Simulation summary

According to r²SCAN+rVV10, the Ta₂C(0001)/cubic CdS(111)A interface (remark: this method failed a lab check: work of separation) has a W_sep of 3.16 J/m^2. At the r²SCAN+rVV10 level, the TmAu(110)/SnO(001) interface (remark: this method failed a lab check: work of separation) shows a W_sep of 0.96 J/m^2. At the r²SCAN+rVV10 level, Fm-3m LaS(100) on P-42m AgIn5Se8(001) (remark: this method failed a lab check: work of separation) shows a W_sep of 0.931 J/m^2. At the r²SCAN+rVV10 level, the Sb(0001)/SnO₂(101) interface (remark: this method failed a lab check: work of separation) shows a W_sep of 0.644 J/m^2. According to r²SCAN+rVV10, P-3m1 Sb2Te(0001) on Fm-3m CaF2(111) (remark: this method failed a lab check: work of separation) has a W_sep of 0.21 J/m^2. At the r²SCAN+rVV10 level, Fm-3m CaS(100) on P21/c HfO2(111) shows a W_sep of 0.830 J/m^2, a shortest interatomic distance across the interface of 2.23 angstrom and an interface dipole of -0.635 eV. At the r²SCAN+rVV10 level, the Mg(101̄0)/FeF₂(110) interface, coincidence cell 3 (remark: this method failed a lab check: work of separation) shows a W_sep of 1.43 J/m^2. According to r²SCAN+rVV10, R-3m NaInSe2(10-14) on I-42d CdSiAs2(110) has a W_sep of 0.573 J/m^2, a shortest interatomic distance across the interface of 2.34 angstrom and an interface dipole of -1.06 eV. According to r²SCAN+rVV10, I-42m Cu2CdSnTe4(103) on Fm-3m CrN(100) has a W_sep of 0.74 J/m^2, a shortest interatomic distance across the interface of 2.69 angstrom and an interface dipole of 0.83 eV. According to r²SCAN+rVV10, the Al(110)/YPt₂(110) interface has a W_sep of 3.75 J/m^2, a shortest interatomic distance across the interface of 2.40 angstrom and a contact potential difference (CPD) of -0.170 eV. According to r²SCAN+rVV10, the Li(100)/Rh(110) interface, coincidence cell 3 has a W_sep of 3.13 J/m^2, a shortest interatomic distance across the interface of 2.46 angstrom and a contact potential difference (CPD) of -1.57 eV. At the r²SCAN+rVV10 level, the WSi₂(110)/MgAu(111) interface shows a W_sep of 2.56 J/m^2, a shortest interatomic distance across the interface of 2.47 angstrom and a contact potential difference (CPD) of -0.0692 eV.